Calculated properties

Crystal	Space group	System	Functional	Remark	Result	lab value
tetragonal TiMnGa2	P4/mmm, No. 123	-	r2SCAN	-	site-projected magnetic moment of Ti -0.06 μ_B; site-projected magnetic moment of Mn 3.48 μ_B; site-projected magnetic moment of Ga -0.06 μ_B	-
orthorhombic cesium tetrathioarsenate	Pnma, No. 62	phosphorus substituting for sulfur (PS), 8d site (0.17, 0.59, 0.96), growth conditions most favorable to the defect	r2SCAN+rVV10 with HSE06 band edges	-	defect formation energy at the valence band maximum (q = -1) 4.77 eV	-
tetragonal Sr2Ti2SbAsOF2	I4mm, No. 107	-	r2SCAN	-	E_f -2.6 eV per atom	-
rhombohedral MgNiTi2O6	R3, No. 146	-	r2SCAN+U	-	√⟨u²⟩ per Cartesian component for Mg at 0 K 0.050 angstrom; √⟨u²⟩ per Cartesian component for Ni at 0 K 0.039 angstrom; √⟨u²⟩ per Cartesian component for Ti at 0 K 0.038 angstrom; √⟨u²⟩ per Cartesian component for O at 0 K 0.052 angstrom	-
tetragonal Mg5CuAu4	P4/mmm, No. 123	-	r2SCAN	-	ε_2^inter(0.5 eV) 34; ε_2^inter(0.75 eV) 20; ε_2^inter(1 eV) 21; ε_2^inter(1.25 eV) 27; ε_2^inter(1.5 eV) 32; ε_2^inter(2 eV) 12	-
tetragonal Hf3In4	P4/mbm, No. 127	-	r2SCAN	metallic, and in good metals electrons carry most of the heat	Pugh ratio (K/G) 2.11; v_l 3.74 km s⁻¹; S-wave velocity V_S 2.01 km s⁻¹; average speed of sound 2.25 km s⁻¹; θ_D 234 K; amorphous limit of the lattice thermal conductivity 0.53 W/m·K	-
InGa3P4	P-4m2	-	GFN1-xTB (tight binding)	-	volume 23 Å³/atom	-
orthorhombic Bi3GaS6	Cmc2_1, No. 36	(010) slab, top layer 2 S, then S, from the bulk band edges	r2SCAN+rVV10	-	conduction band minimum below the vacuum level 4.8 eV	-
orthorhombic Sc6FeCoAg4	Amm2, No. 38	-	LDA	doubtful: it includes the strain energy of another functional's geometry	E_f -0.3 eV per atom	-
orthorhombic K2LiAlP2	Ibam, No. 72	-	r2SCAN	-	largest phonon frequency in the Brillouin zone 436 1/cm; zone-center wavenumber ν_LO of the highest longitudinal mode 435 1/cm; first moment of the normalized phonon density of states 219 1/cm; Debye temperature from the mean lattice vibrational frequency 420 K; maximum phonon gap 0 1/cm; zero-point energy correction 40.7 meV/atom	-
Sr5(PO4)3F	P63/m	-	r2SCAN	-	G 42.8 GPa; modulus of elasticity 110 GPa; Poisson's ratio σ 0.28; density ρ 4.12 g/cc; bulk modulus of elasticity 83.3 GPa; universal elastic anisotropy index 0.05	density 4.09 g/cm³ (hexagonal, directly measured)
IrPdCuAl	F-43m	-0.5% uniaxial strain along [110]	HSE06	-	wavenumber of the lowest-lying optical phonon at the Brillouin zone centre (negative if imaginary) 159.2 1/cm	-
Sr2Pd2ZnAl	Ibam	-	r2SCAN	-	average net Bader charge per Sr atom 1.29 e; average net Bader charge per Pd atom -2.05 e; average net Bader charge per Zn atom 0.07 e; average net Bader charge per Al atom 1.45 e	-
SrAl2O4	Ama2	electrons	r2SCAN + SOC	-	thermopower S with 1e+18 carriers/cm³ at 300 K -393 μV/K; thermopower S with 1e+19 carriers/cm³ at 300 K -203 μV/K; thermopower S with 1e+20 carriers/cm³ at 300 K -64 μV/K	-
orthorhombic V3P6O20	C222_1, No. 20	-	r2SCAN+U	-	E_f -2.5 eV per atom	-
cubic Ba4SiP4	P-43n, No. 218	-	r2SCAN+rVV10	-	energy above the ground-state hull 0.0 meV/atom; atomization energy per atom 4.31 eV per atom; density ρ 4.22 g/cc	-
monoclinic VS2Br2	C2/m, No. 12	-	r2SCAN+rVV10	-	conduction-band effective mass 5.30 m_0	-
triclinic Hf2Zr2S3Se5	P1, No. 1	neutral vacancy on the sulfur sublattice (VS) (site 2 of 3), pure-element reservoirs, 48-atom supercell	rVV10	-	formation enthalpy 3.6 eV	-
cubic calcium fluoride	Fm-3m, No. 225	fluorine–vacancy complex (F_i–V_Ca)	HSE06	v_Ca–F_i(-3) may not be converged	E_bind (energy cost of separating the pair) for Fermi energy at mid-gap -0.78 eV; E_bind (energy cost of separating the pair) for Fermi energy at the conduction band edge -0.78 eV	-
trigonal mercury oxide	P3_221, No. 154	-	r2SCAN + SOC	-	a-axis electrical conductivity per relaxation time σ/τ of the undoped material at 900 K 0.00073 ×10¹⁸ per Ω m s; σ_cc/τ at zero doping and T = 900 K 0.0018 ×10¹⁸ per Ω m s	-
Ti2TaPt	Ama2	-	r2SCAN	-	volume 16 Å³/atom	-
hexagonal HoPt2In	P6_3/mmc, No. 194	-	r2SCAN	-	average on-site force constant of Ho 106 N/m; average on-site force constant of Pt 109 N/m; average on-site force constant of In 139 N/m	-
cubic CsRa4B3N6	Im-3m, No. 229	(100) slab	r2SCAN	may be polar	E_surf 1.1 J/m^2	-
rhombohedral Ce4Fe3B6	R-3m, No. 166	-	r2SCAN	-	Ce 5d PDOS at E_F (states/eV/Ce atom) 0.32; Ce 4f PDOS at E_F (states/eV/Ce atom) 1.15; Fe 3d PDOS at E_F (states/eV/Fe atom) 0.58; B 2p PDOS at E_F (states/eV/B atom) 0.051	-
triclinic BaLaMnNbO6	P1, No. 1	-	r2SCAN+U shifted to the HSE06 gap	-	refractive index (589 nm, nearly ⊥ ab plane) 2.21; refractive index at 589 nm in a direction 23° from the b axis 2.22; n (λ = 589 nm, E at 8° to a) 2.23	-
trigonal barium borophosphate	P3_221, No. 154	holes in the valence band	r2SCAN + SOC	-	thermopower S with 1e+18 carriers/cm³ at 900 K 730 μV/K; thermopower S with 1e+19 carriers/cm³ at 900 K 532 μV/K; thermopower S with 1e+20 carriers/cm³ at 900 K 333 μV/K; thermopower S with 1e+21 carriers/cm³ at 900 K 132 μV/K	-
orthorhombic NiBe3	Pmma, No. 51	(100) slab	r2SCAN	-	non-dissociative H2S adsorption energy with the r2SCAN functional -0.45 eV	-
orthorhombic CsAg2Br3	Cmcm, No. 63	-	r2SCAN+rVV10	-	E_f -1.0 eV per atom	-
BaAg2SbTe4	I222	-	r2SCAN+rVV10	-	ħω_p 1.98 eV; rms band velocity at the Fermi level 3.10 ×10⁵ m/s; electrical resistivity times electron MFP 42.4 ×10⁻¹⁶ Ω m²; ω_p,min 1.62 eV; maximum Drude plasma frequency 2.17 eV; figure of merit ρλ along the optimal transport axis 38.4 ×10⁻¹⁶ Ω m²	-
CaBi2(O2)(PO4)2	Fdd2	-	r2SCAN shifted to the HSE06 gap	-	n (E ∥ a, λ = 589 nm) 2.01; refractive index along the b axis at 589 nm 1.97; refractive index at 589 nm for light polarized along c 1.92	-
SnGeS3	P21/c	Sb on Sn's site	r2SCAN+rVV10 with HSE06 band edges	further charges may be stable	(−3/+1) transition level above the valence band 1.34 eV; (−3/+1) transition level below the conduction band 0.83 eV	-
monoclinic K3CaHP2O8	C2/m, No. 12	holes in the valence band	HSE06 + SOC	-	thermopower S with 1e+18 carriers/cm³ at 900 K 842 μV/K; thermopower S with 1e+19 carriers/cm³ at 900 K 644 μV/K; thermopower S with 1e+20 carriers/cm³ at 900 K 446 μV/K; thermopower S with 1e+21 carriers/cm³ at 900 K 254 μV/K	-